Computed values

monoclinic W-Al compound WAl4 (space group Cm) by DFT (r2SCAN) -> root-mean-square displacement of W along one axis at 0 K 0.027 Å, root-mean-square displacement of Al along one axis at 0 K 0.052 Å
tetragonal Cs2MgSnTe4 (cesium magnesium tin telluride) (space group I-42m) by DFT (r2SCAN) -> electronic part of the relative permittivity at the r²SCAN level 5.64
SrAu2O4(110) [I41/a] on a barium aluminate (10-10) [P6322] substrate by r2SCAN+rVV10 -> work per unit area to separate the interface into two free surfaces 2.36 J m-2, shortest interatomic distance across the interface 1.82 Å, interface dipole -0.0708 eV
Pd2Te (space group P63/mmc) by PBEsol+DMFT -> theoretical VBM–CBM gap 0.0 eV
monoclinic AgSnAsTe3 (space group P21/m) by HSE06 + spin-orbit coupling -> thermoelectric power of the undoped crystal at 300 K -103 μV K⁻¹, thermoelectric power of the undoped crystal at 600 K -116 μV K⁻¹, thermoelectric power of the undoped crystal at 900 K -118 μV K⁻¹
AgBSe2 (space group I-42d) by r2SCAN+rVV10 -> ρ 6.10 g/cm3, energy relative to competing phases 45 meV atom⁻¹, cohesive energy of the solid 3.85 eV per atom
monoclinic MgIrP (magnesium iridium phosphide) (space group P21/c), (001) facet, P termination above Mg by DFT (r2SCAN) -> surface formation energy 1.4 J m-2
tetragonal Fe-Ir-Ga compound Fe2IrGa (space group P4/mmm) by DFT (r2SCAN) -> magnitude of the Fe spin magnetic moment with spin-orbit coupling 2.97 Bohr magnetons, magnitude of the Ir spin magnetic moment with spin-orbit coupling 0.41 Bohr magnetons, net spin moment with SOC 6.08 μB per formula unit
D0a Cu3Al by DFT (r2SCAN) -> lightness index L* 86.8, lowest plasma energy ħω_p over all polarisations 7.53 eV, ratio of the second-largest to the largest principal plasma energy 0.86, total solar absorptance of a smooth, flat surface 23 %, light transmittance τv of a layer of thickness 200 nm under daylight illumination 0.00 %, −ε′/ε″ (555 nm) 1.61
Nb6C5(110) [C2/m] on an Y3Ge4(001) [Cmcm] substrate by r2SCAN+rVV10 -> work per unit area to separate the interface into two free surfaces 2.95 J m-2, shortest interatomic distance across the interface 2.10 Å, work function difference (film minus the substrate) -0.693 eV
tetragonal ZnNi2O4 (zinc nickel oxide) (space group I41/a), at 300 K by r2SCAN+U -> median free path ℓ of the phonons that carry heat 100 nm, median group speed of heat-conducting phonon modes 3.6 km/s, median phonon lifetime (heat-carrying modes) 24 ps
triclinic CuCoP2O7 (space group P1) by r2SCAN+U -> valence-band separation Ev1 − Ev2 within the VBM spin channel 0.04 eV
triclinic C7H7BrN2S (space group P-1) by r2SCAN + spin-orbit coupling -> r2SCAN Eg w/ SOC 3.52 eV
hexagonal Nb2CP (space group P63/mmc) by DFT (r2SCAN) -> average Nb Bader charge 1.56 e, average C Bader charge -1.85 e, average P Bader charge -1.26 e
interface between Ni3Pt and a-HfSiO4 by DFT (r2SCAN) (remark: a learned potential made the glass) -> separated-electrode WF 4.608 eV, rigid work of separation 1.048 J m-2
rhombohedral Ca-Y-Pd compound Ca3YPd8 (space group R3m) by DFT (r2SCAN) -> elastic constant C11 169 GPa, elastic constant C12 84.0 GPa, elastic constant C13 77.6 GPa, elastic constant C33 177 GPa, elastic constant C44 35.5 GPa, elastic constant C14 -9.9 GPa
orthorhombic Co-Sn compound CoSn2 (space group Cmce) by DFT (r2SCAN) -> elastic constant C11 176 GPa, elastic constant C12 34.8 GPa, elastic constant C22 172 GPa, elastic constant C33 159 GPa
HfP2O7 (space group P-1) by r2SCAN shifted to the HSE06 gap -> n (λ = 589 nm, E at 32° to b) 1.60, refractive index at 589 nm at 32° to the c axis 1.62, index of refraction at 30° to the a-axis for a wavelength of 589 nm 1.63
chromium monoboride (010) [Cmcm] on a bismuth disulfide (10-1) [C2/m] substrate by r2SCAN+rVV10 (remark: this method failed a lab check: work of separation) -> work per unit area to separate the interface into two free surfaces 2.98 J m-2
trigonal LaRhIrO6 (lanthanum rhodium iridium oxide) (space group P-31c) by r2SCAN shifted to the HSE06 gap -> theoretical optical absorption onset relative to Eg 0.19 eV, photon energy at which the direct absorption coefficient reaches 10 μm⁻¹ 1.28 eV, ideal solar cell efficiency η (thickness L = 0.5 μm, direct absorption) 25.4 %
BaMnS3 (space group Pnma) by DFT (r2SCAN) -> ΔE_hull 0.0 meV atom⁻¹, cohesive energy of the solid 4.31 eV per atom, ρ 4.25 g/cm3
triclinic BaGeO3 (space group P-1) by DFT (r2SCAN) -> ΔE_hull 6 meV atom⁻¹, cohesive energy of the solid 5.38 eV per atom, ρ 5.02 g/cm3 [lab value: BaGeO3 (hexagonal): density = 4.73 g/cm³]
monoclinic Cu2MgSiTe3S (space group Cm), at 600 K by r2SCAN+rVV10 -> lattice heat conductivity 2.1 W/mK, phonon thermal conductivity of the isotopically pure crystal 2.2 W/mK, lattice thermal conductivity including grain-boundary scattering (100 nm grains) 1.3 W/mK, lattice thermal diffusivity 1.3 mm²/s, volumetric heat capacity at constant volume 1.63 MJ/(m³ K), Cv-weighted anharmonic phonon linewidth as % of frequency 5.8
Sr3P2 (space group Ia-3) by r2SCAN+rVV10 -> root-mean-square displacement of Sr along one axis at 298 K 0.112 Å, root-mean-square displacement of P along one axis at 298 K 0.112 Å